At the PBEsol level, CsCl-type RbBr shows a unit cell volume of 66.73 Å³, a number of atoms in the cell of 2 and a volume per atom of 33.36 Å³.

According to PET-OMat-S (machine-learned potential), Ta2Nb2Co4SiGe3 (I-42m) has a unit cell volume of 369.2 Å³ and a number of formula units Z of 2.